Calculated properties

Formula	Theory	Remark	Phononic thermal conductivity kph at 300 K [W/m·K]
amorphous Co59Y25B16	r²SCAN	a learned potential made the glass; this method failed its lab check	0.60